Calculated properties

1. high tridymite (silicon dioxide): rigid-ion Morse (force field) conventional cell volume 204.1 Å³, number of atoms in the cell 12, volume per atom 17.01 Å³
2. orthorhombic HfTiN (Pmn21, orthorhombic): DFT-PBEsol conventional cell volume 81.30 Å³, number of formula units Z 2, volume per atom 13.55 Å³
3. trigonal In2GaN3 (P3m1, trigonal): GFN1-xTB (tight binding) conventional cell volume 94.10 Å³, number of formula units Z 1, volume per atom 15.68 Å³
4. LaCuS2 (P-421m): DFT-HSE06 conventional cell volume 187.7 Å³, number of formula units Z 2, volume per atom 23.46 Å³
5. cubic Zr(SeO3)2 (zirconium selenite) (Pa-3, cubic): r²SCAN+rVV10 conventional cell volume 616.3 Å³, number of formula units Z 4
6. monoclinic Ga3AsSeS2 (Cm, monoclinic): r²SCAN+rVV10 conventional cell volume (Z = 2) 323.0 Å³
7. rhombohedral ZrGe5N8 (R-3m, rhombohedral): AM05 conventional cell volume (hexagonal axes, Z = 3) 445.8 Å³, volume per atom 10.62 Å³
8. cubic LiTaPtCd (F-43m, cubic): DFT (LDA) conventional cell volume (16 atoms) 242.2 Å³
9. tetragonal RbV2Br7 (I41/amd, tetragonal): r²SCAN+U+rVV10 conventional cell volume 1129 Å³, number of atoms in the cell 40
10. yavapaiite-type BaGeP2O8: HISS+SOC conventional cell volume 312.0 Å³, number of atoms in the cell 24, volume per atom 13.00 Å³
11. orthorhombic In6AsSb5 (Pmm2, orthorhombic): rMS-RPBEl conventional cell volume 416.6 Å³, number of formula units Z 1
12. trigonal TiAl (titanium monoaluminide) (P-3m1, trigonal): DFT-PBEsol conventional cell volume 65.75 Å³, number of formula units Z 2
13. β-InSe (P63/mmc): PBE+D3(BJ) conventional cell volume 236.3 Å³, number of formula units Z 4, volume per atom 29.54 Å³
14. orthorhombic Hf5Pt4Bi (Pmmn, orthorhombic): r²SCAN+rVV10 conventional cell volume 404.4 Å³, number of atoms in the cell 20
15. monoclinic Sr2SnTe5 (Cm, monoclinic): DFT-r2SCAN conventional cell volume (Z = 2) 582.3 Å³
16. ReGa3 (P42/mnm): r²SCAN+rVV10 conventional cell volume 291.7 Å³, number of formula units Z 4
17. L10 NiCu (P4/mmm, tetragonal): DFT (LDA) conventional cell volume (2 atoms) 20.80 Å³, volume per atom 10.40 Å³
18. alpha-GaPO4 (P3121): PET-OMAD-S (machine-learned potential) conventional cell volume 233.8 Å³, number of formula units Z 3
19. hexagonal-diamond germanium: DFT-PBE conventional cell volume (4 atoms) 96.67 Å³, volume per atom 24.17 Å³
20. monoclinic BiNbO4 (bismuth orthoniobate) (P2/c, monoclinic): DFT-r2SCAN conventional cell volume 158.5 Å³, number of atoms in the cell 12
21. cubic LiBeP (F-43m, cubic): DFT-HSE06 conventional cell volume 152.8 Å³, number of formula units Z 4, volume per atom 12.73 Å³
22. rhombohedral NaAgSc6I12 (R-3, rhombohedral): r²SCAN+rVV10 conventional cell volume (hexagonal axes) 1994 Å³, number of atoms in the cell 60
23. cubic MgNbIrZn (F-43m, cubic): DFT-PBEsol conventional cell volume 246.4 Å³, number of formula units Z 4, volume per atom 15.40 Å³
24. monoclinic Cu4FeS5 (P2, monoclinic): DFT-PBE conventional cell volume (20 atoms) 354.6 Å³